We ran DFT-HSE06 on LiCrF4 (P21/c) and found that its calculated min. direct gap is 5.18 eV.
When hexagonal Sn5Ir6B2 (P-62m, hexagonal) is calculated with DFT-r2SCAN, the u_rms of Ir along c at 298 K is 0.058 angstrom, the rms vibrational amplitude of iridium in a direction perpendicular to c at 298 K is 0.067 angstrom, the u_rms of Sn along c at 298 K is 0.077 angstrom, the rms vibrational amplitude of tin in a direction perpendicular to c at 298 K is 0.066 angstrom, the u_rms of B along c at 298 K is 0.069 angstrom and the rms vibrational amplitude of boron in a direction perpendicular to c at 298 K is 0.075 angstrom.
When hexagonal InZr4C2Te (P-6m2, hexagonal) is calculated with DFT-r2SCAN, the 450 nm reflectance is 38 %, the 550 nm reflectance is 48 %, the 633 nm reflectance is 48 % and the 650 nm reflectance is 48 %.
When monoclinic UEuBa2O6 (P2_1/c, monoclinic) is calculated with DFT-r2SCAN, the μ_Eu is 6.20 μB and the μ_U is 0.58 μB.
We ran DFT-r2SCAN on Ca3Ru2Ge4 (C2/m) and found that its N_3d(E_F) of Ca in states/(eV·Ca atom) is 0.27, its N_4d(E_F) of Ru in states/(eV·Ru atom) is 0.70, its N_4s(E_F) of Ge in states/(eV·Ge atom) is 0.048 and its N_4p(E_F) of Ge in states/(eV·Ge atom) is 0.29.
We ran r2SCAN+rVV10 on P-4m2 InGaAs2(001) [zincblende (100)] on P4/nmm SnO(001) and found that its W_sep is 0.235 J m⁻², its shortest distance across the interface is 2.95 angstrom and its interfacial dipole shift is 0.664 eV.
We ran r2SCAN+SOC on a neutral Zn-on-Au antisite (15-fold site) in hexagonal Zn6Au6Ca (P6/mmm, hexagonal) (pure-element reservoirs, 39-atom supercell) (remark: doubtful: it includes the strain energy of another functional's geometry) and found that its defect formation energy is 0.06 eV.
When a-(In2O3)0.562(SiO2)0.344(GeO2)0.094 is calculated with r2SCAN+rVV10 (remark: a learned potential made the glass), the density is 5.73 g/cm3.